Computed values

PBEsol+DMFT gives Co₂Pt₂PdNi (P4mm) (-0.75% biaxial strain parallel to (001)) a Sommerfeld parameter γ of 104.16 mJ/(mol K²).
r2SCAN+rVV10 predicts that GaHf2Te4 (C2/m) has a convex hull distance ΔE_hull of 131 meV atom⁻¹, a cohesion energy of 4.50 eV/atom, a density of states at the Fermi energy of 0.35 per eV per atom, a bare electronic specific heat coefficient γ of 5.74 mJ/(mol K²), a ρ of 7.30 g/cm³ and a formation energy per atom including spin-orbit coupling of -0.715 eV/atom.
r2SCAN meta-GGA predicts that HfTiSi (P4/nmm) has a convex hull distance ΔE_hull of 15 meV atom⁻¹, a cohesion energy of 6.02 eV/atom, a density of states at the Fermi energy of 0.45 per eV per atom, a bare electronic specific heat coefficient γ of 3.21 mJ/(mol K²), a ρ of 8.19 g/cm³ and a formation energy per atom including spin-orbit coupling of -0.783 eV/atom.
r2SCAN meta-GGA gives CaMo₆Se₈ (R-3) a convex hull distance ΔE_hull of 6 meV atom⁻¹, a cohesion energy of 4.57 eV/atom, a density of states at the Fermi energy of 0.55 per eV per atom, a bare electronic specific heat coefficient γ of 19.5 mJ/(mol K²) and a ρ of 6.53 g/cm³.